First-principles data

According to r²SCAN, BaSn(BO₃)₂ (P312, #149) has a slope of wavenumber versus pressure for the highest mode at the Brillouin zone centre of 6.76 cm⁻¹ per GPa, a Gruneisen parameter of the highest-frequency Gamma-point phonon of 0.60, a dω/dP of the highest-frequency Raman mode of 6.76 cm⁻¹ per GPa, a γ_min for Γ-point modes with ω > 50 cm⁻¹ of -1.21, a bulk modulus under hydrostatic pressure of 109 GPa and a highest zone-centre vibrational wavenumber excluding the longitudinal-optical (LO) shift of 1233 cm⁻¹.